Calculated properties

## Ca₇Sb₃O₂ in Cmmm, No. 65
vdW-DF-cx results
conventional cell volume (24 atoms): 554.6 Å³